Calculated properties

IrPd2Sb6 in P-31m was studied in DFT-r2SCAN, where its field gradient Vzz (Pd) equals 1.83 ×10²¹ V/m², its field gradient's asymmetry (Pd) equals 0.00, its quadrupole coupling size (Pd) equals 29.1 MHz, its highest NQR line (Pd) equals 8.74 MHz, its field gradient Vzz (Sb) equals 15.1 ×10²¹ V/m² and its field gradient's asymmetry (Sb) equals 0.51.

Cu5SnO4(BO3)2 in P21/c was studied in r²SCAN+U, where its energy above hull equals 22 meV/atom, its density equals 5.55 g/cm³ and its formation energy with spin-orbit coupling equals -1.514 eV/atom.

Within r²SCAN+U, MgNiB2O6 in R-3, No. 148 (temperature: 300) is found to have a lattice thermal conductivity in its best direction at 300 K by the Boltzmann equation in r2SCAN+U of 30.54 W/(m K), a mean lattice thermal conductivity with one isotope of each element at 300 K by the Boltzmann equation in r2SCAN+U of 26.30 W/(m K), a share of the heat-carrying phonons' scattering that is by four-phonon collisions at 300 K by the Boltzmann equation in r2SCAN+U of 3.2 %, a free path beyond which half of the heat is carried at 300 K by the Boltzmann equation in r2SCAN+U of 46.9 nm, a lattice thermal conductivity along a at 300 K by the Boltzmann equation in r2SCAN+U of 30.54 W/(m K) and a lattice thermal conductivity along b at 300 K by the Boltzmann equation in r2SCAN+U of 30.54 W/(m K).

CaLa2O2 (calcium lanthanum oxide) in I4/mmm, No. 139 was studied in DFT-PBEsol, where its shear modulus equals 19 GPa and its Young's modulus equals 46 GPa.